Simulation summary

[r²SCAN] NbAu3Zn2 (P4/mmm): average QTAIM atomic volume of Nb = 14.4 Å^3, average QTAIM atomic volume of Au = 20.0 Å^3, average QTAIM atomic volume of Zn = 11.6 Å^3
[r²SCAN] Mg4AuGe (P4/mmm): average QTAIM atomic volume of Mg = 7.6 Å^3, average QTAIM atomic volume of Au = 51.1 Å^3, average QTAIM atomic volume of Ge = 48.7 Å^3